{"formula": "C6H20CuNiO16", "sg": "P-1", "xc": "r2SCAN+U+rVV10", "C 2p orbital occupancy per atom": 2.2, "band center ε_2p − E_VBM of occupied C states [eV]": -6.23, "O 2p orbital occupancy per atom": 4.9, "band center ε_2p − E_VBM of occupied O states [eV]": -4.61}
{"formula": "Fr2PbPoSe", "sg": "P2_1/m", "xc": "r2SCAN+rVV10", "Pb 6s orbital occupancy per atom": 1.8, "band center ε_6s − E_VBM of occupied Pb states [eV]": -7.53, "Pb 6p orbital occupancy per atom": 2.0, "Po 6p orbital occupancy per atom": 4.7, "band center ε_6p − E_VBM of occupied Po states [eV]": -1.05, "Se 4p orbital occupancy per atom": 5.0}
{"formula": "NiRhCm2O6", "sg": "P2_1/c", "xc": "r2SCAN+U", "Ni 3d orbital occupancy per atom": 8.2, "mean energy of the filled nickel 3d states measured from the Fermi level [eV]": -3.55, "Rh 4d orbital occupancy per atom": 7.1, "mean energy of the filled rhodium 4d states measured from the Fermi level [eV]": -3.17, "occupation number n_6d per Cm atom": 1.2, "centroid of the occupied Cm 6d PDOS (E_F = 0) [eV]": -4.05}
{"formula": "VGaAsO", "sg": "P4/nmm", "xc": "r2SCAN meta-GGA", "V 3d orbital occupancy per atom": 3.4, "mean energy of the filled vanadium 3d states measured from the Fermi level [eV]": -2.27, "Ga 4s orbital occupancy per atom": 1.1, "mean energy of the filled gallium 4s states measured from the Fermi level [eV]": -7.08, "Ga 4p orbital occupancy per atom": 1.3, "mean energy of the filled gallium 4p states measured from the Fermi level [eV]": -4.36}
{"formula": "TlAg2SbCl6", "sg": "R-3", "xc": "r2SCAN+rVV10", "Tl 6s orbital occupancy per atom": 2.0, "band center ε_6s − E_VBM of occupied Tl states [eV]": -3.57, "Tl 6p orbital occupancy per atom": 0.8, "Ag 4d orbital occupancy per atom": 9.9, "band center ε_4d − E_VBM of occupied Ag states [eV]": -2.06, "Sb 5s orbital occupancy per atom": 2.0}
{"formula": "RuPtGaAl", "sg": "Pmmm", "xc": "r2SCAN meta-GGA", "Ru 4d orbital occupancy per atom": 7.6, "mean energy of the filled ruthenium 4d states measured from the Fermi level [eV]": -2.85, "Pt 5d orbital occupancy per atom": 9.0, "mean energy of the filled platinum 5d states measured from the Fermi level [eV]": -4.65, "Ga 4s orbital occupancy per atom": 1.0, "mean energy of the filled gallium 4s states measured from the Fermi level [eV]": -8.61}
{"formula": "Ti2RuGe2", "sg": "P4/mbm", "xc": "r2SCAN meta-GGA", "Ti 3d orbital occupancy per atom": 2.9, "mean energy of the filled titanium 3d states measured from the Fermi level [eV]": -2.03, "Ru 4d orbital occupancy per atom": 7.4, "mean energy of the filled ruthenium 4d states measured from the Fermi level [eV]": -2.54, "Ge 4s orbital occupancy per atom": 1.3, "mean energy of the filled germanium 4s states measured from the Fermi level [eV]": -9.72}
{"formula": "Au2Zn3Ga", "sg": "Pmc21", "xc": "r2SCAN meta-GGA", "Ga 4p orbital occupancy per atom": 2.5, "mean energy of the filled gallium 4p states measured from the Fermi level [eV]": -4.12}
{"formula": "Y2HfPt3Si4", "sg": "P-4m2", "xc": "r2SCAN meta-GGA", "Si 3p orbital occupancy per atom": 3.0, "mean energy of the filled silicon 3p states measured from the Fermi level [eV]": -3.85}
{"formula": "Ba2CaPt", "sg": "Pnna", "xc": "r2SCAN meta-GGA", "Ba 5p orbital occupancy per atom": 6.0, "mean energy of the filled barium 5p states measured from the Fermi level [eV]": -14.38, "Pt 5d orbital occupancy per atom": 9.5, "mean energy of the filled platinum 5d states measured from the Fermi level [eV]": -3.16}
{"formula": "Hf2Ni2Pd", "sg": "P4/mbm", "xc": "r2SCAN meta-GGA", "Hf 5d orbital occupancy per atom": 3.1, "mean energy of the filled hafnium 5d states measured from the Fermi level [eV]": -2.64, "Ni 3d orbital occupancy per atom": 8.8, "mean energy of the filled nickel 3d states measured from the Fermi level [eV]": -2.35, "Pd 4d orbital occupancy per atom": 9.2, "mean energy of the filled palladium 4d states measured from the Fermi level [eV]": -3.30}
{"formula": "Sr2CuO2(CO3)", "sg": "I4/m", "xc": "r2SCAN meta-GGA", "Cu 3d orbital occupancy per atom": 9.3, "band center ε_3d − E_VBM of occupied Cu states [eV]": -2.55, "C 2p orbital occupancy per atom": 1.4, "band center ε_2p − E_VBM of occupied C states [eV]": -7.84, "O 2p orbital occupancy per atom": 5.0, "band center ε_2p − E_VBM of occupied O states [eV]": -4.07}
{"formula": "Ba6AuO2", "sg": "C2/c", "xc": "r2SCAN+rVV10", "Ba 5p orbital occupancy per atom": 5.9, "mean energy of the filled barium 5p states measured from the Fermi level [eV]": -14.24, "Au 5d orbital occupancy per atom": 9.8, "mean energy of the filled gold 5d states measured from the Fermi level [eV]": -4.61, "O 2p orbital occupancy per atom": 5.3, "mean energy of the filled oxygen 2p states measured from the Fermi level [eV]": -3.76}
{"formula": "silver pyrosilicate", "sg": "P2/c", "xc": "r2SCAN meta-GGA", "Ag 4d orbital occupancy per atom": 9.8, "band center ε_4d − E_VBM of occupied Ag states [eV]": -2.53, "Si 3p orbital occupancy per atom": 0.9, "band center ε_3p − E_VBM of occupied Si states [eV]": -5.27, "O 2p orbital occupancy per atom": 5.1, "band center ε_2p − E_VBM of occupied O states [eV]": -3.82}
{"formula": "YRhSi", "sg": "P4/nmm", "xc": "r2SCAN meta-GGA", "Y 4d orbital occupancy per atom": 2.1, "mean energy of the filled yttrium 4d states measured from the Fermi level [eV]": -2.18, "Rh 4d orbital occupancy per atom": 8.3, "mean energy of the filled rhodium 4d states measured from the Fermi level [eV]": -3.41, "Si 3p orbital occupancy per atom": 2.9, "mean energy of the filled silicon 3p states measured from the Fermi level [eV]": -3.41}
{"formula": "Fe5O2F8", "sg": "P2_1/c", "xc": "r2SCAN+U", "Fe 3d orbital occupancy per atom": 5.9, "band center ε_3d − E_VBM of occupied Fe states [eV]": -4.71, "O 2p orbital occupancy per atom": 5.2, "band center ε_2p − E_VBM of occupied O states [eV]": -3.51, "F 2p orbital occupancy per atom": 5.7, "band center ε_2p − E_VBM of occupied F states [eV]": -5.61}
{"formula": "SrMg3Pt2", "sg": "C2/m", "xc": "r2SCAN meta-GGA", "Pt 5d orbital occupancy per atom": 9.5, "mean energy of the filled platinum 5d states measured from the Fermi level [eV]": -3.16}
{"formula": "Mg8RuGa2", "sg": "C2/m", "xc": "r2SCAN meta-GGA", "Ru 4d orbital occupancy per atom": 8.3, "mean energy of the filled ruthenium 4d states measured from the Fermi level [eV]": -1.41, "Ga 4s orbital occupancy per atom": 1.7, "mean energy of the filled gallium 4s states measured from the Fermi level [eV]": -6.28, "Ga 4p orbital occupancy per atom": 3.7, "mean energy of the filled gallium 4p states measured from the Fermi level [eV]": -2.35}
{"formula": "Yb3Ni6Si2", "sg": "Im-3m", "xc": "r2SCAN meta-GGA", "Yb 5d orbital occupancy per atom": 2.2, "mean energy of the filled ytterbium 5d states measured from the Fermi level [eV]": -3.07, "Yb 4f orbital occupancy per atom": 13.6, "mean energy of the filled ytterbium 4f states measured from the Fermi level [eV]": -0.75, "Ni 3d orbital occupancy per atom": 8.9, "mean energy of the filled nickel 3d states measured from the Fermi level [eV]": -2.01}
{"formula": "Ti8GeSb2", "sg": "C2/m", "xc": "r2SCAN meta-GGA", "Ti 3d orbital occupancy per atom": 3.0, "mean energy of the filled titanium 3d states measured from the Fermi level [eV]": -1.44, "Ge 4s orbital occupancy per atom": 1.4, "mean energy of the filled germanium 4s states measured from the Fermi level [eV]": -9.15, "Ge 4p orbital occupancy per atom": 3.3, "mean energy of the filled germanium 4p states measured from the Fermi level [eV]": -3.10}
{"formula": "scheelite-type calcium selenate", "xc": "r2SCAN meta-GGA", "Se 4p orbital occupancy per atom": 1.4, "band center ε_4p − E_VBM of occupied Se states [eV]": -5.38, "O 2p orbital occupancy per atom": 5.0, "band center ε_2p − E_VBM of occupied O states [eV]": -2.16}
{"formula": "GaAlAsP", "sg": "R3m", "xc": "r2SCAN meta-GGA", "As 4p orbital occupancy per atom": 3.9, "band center ε_4p − E_VBM of occupied As states [eV]": -2.59, "P 3p orbital occupancy per atom": 3.8, "band center ε_3p − E_VBM of occupied P states [eV]": -2.95}
{"formula": "RbK2Te3", "sg": "Cmcm", "xc": "r2SCAN+rVV10", "Te 5p orbital occupancy per atom": 4.8, "mean energy of the filled tellurium 5p states measured from the Fermi level [eV]": -1.69}
{"formula": "Sr2Ag3Ga4Al", "sg": "P-4m2", "xc": "r2SCAN meta-GGA", "Al 3p orbital occupancy per atom": 2.3, "mean energy of the filled aluminum 3p states measured from the Fermi level [eV]": -3.27}
{"formula": "Re2TeSe2S", "sg": "P-1", "xc": "r2SCAN+rVV10", "Se 4p orbital occupancy per atom": 4.3, "band center ε_4p − E_VBM of occupied Se states [eV]": -3.54, "S 3p orbital occupancy per atom": 4.2, "band center ε_3p − E_VBM of occupied S states [eV]": -4.61}
{"formula": "RbHg2F", "sg": "Cmcm", "xc": "r2SCAN+rVV10", "Rb 4p orbital occupancy per atom": 6.0, "band center ε_4p − E_VBM of occupied Rb states [eV]": -9.35, "Hg 5d orbital occupancy per atom": 10, "band center ε_5d − E_VBM of occupied Hg states [eV]": -6.37, "F 2p orbital occupancy per atom": 5.8, "band center ε_2p − E_VBM of occupied F states [eV]": -2.27}
{"formula": "HfTi4Ta3N8", "sg": "R-3m", "xc": "r2SCAN meta-GGA", "Hf 5d orbital occupancy per atom": 2.4, "mean energy of the filled hafnium 5d states measured from the Fermi level [eV]": -5.20, "Ti 3d orbital occupancy per atom": 2.5, "mean energy of the filled titanium 3d states measured from the Fermi level [eV]": -3.94, "Ta 5d orbital occupancy per atom": 3.3, "mean energy of the filled tantalum 5d states measured from the Fermi level [eV]": -4.76}
{"formula": "ZnGa4", "sg": "P4/mmm", "xc": "r2SCAN meta-GGA", "Zn 3d orbital occupancy per atom": 9.9, "mean energy of the filled zinc 3d states measured from the Fermi level [eV]": -8.10, "Ga 4s orbital occupancy per atom": 1.2, "mean energy of the filled gallium 4s states measured from the Fermi level [eV]": -6.05, "Ga 4p orbital occupancy per atom": 2.1, "mean energy of the filled gallium 4p states measured from the Fermi level [eV]": -3.72}
{"formula": "MgHfNi2Bi2", "sg": "I-42d", "xc": "r2SCAN meta-GGA", "Hf 5d orbital occupancy per atom": 3.1, "band center ε_5d − E_VBM of occupied Hf states [eV]": -2.95, "Ni 3d orbital occupancy per atom": 9.0, "band center ε_3d − E_VBM of occupied Ni states [eV]": -2.49, "Bi 6s orbital occupancy per atom": 1.7, "band center ε_6s − E_VBM of occupied Bi states [eV]": -12.11}
{"formula": "Ir3PtCu2B3", "sg": "Amm2", "xc": "r2SCAN meta-GGA", "B 2p orbital occupancy per atom": 2.5, "mean energy of the filled boron 2p states measured from the Fermi level [eV]": -5.50}
{"formula": "SrMnF6", "sg": "R-3", "xc": "r2SCAN+U", "Mn 3d orbital occupancy per atom": 4.6, "band center ε_3d − E_VBM of occupied Mn states [eV]": -3.22, "F 2p orbital occupancy per atom": 5.6, "band center ε_2p − E_VBM of occupied F states [eV]": -1.70}
{"formula": "CaY2Mg", "sg": "P4/mmm", "xc": "r2SCAN meta-GGA", "Y 4d orbital occupancy per atom": 2.3, "mean energy of the filled yttrium 4d states measured from the Fermi level [eV]": -0.84}